Simulation summary

| Crystal | Space group | Theory | Plasma frequency [eV] | Root-mean-square Fermi velocity [×10⁵ m/s] | ρ_0 × λ [×10⁻¹⁶ Ω m²] | Minimum plasma frequency [eV] | Maximum plasma frequency [eV] | Figure of merit ρλ along the optimal transport axis [×10⁻¹⁶ Ω m²] |
|---|---|---|---|---|---|---|---|---|
| Al2ZnTi5 | I4/mmm | DFT-r2SCAN | 2.97 | 2.33 | 14.7 | 2.31 | 3.25 | 11.9 |
| CuMg3Ca2 | P63/mmc | DFT-r2SCAN | 4.42 | 5.10 | 14.5 | 4.30 | 4.65 | 14.4 |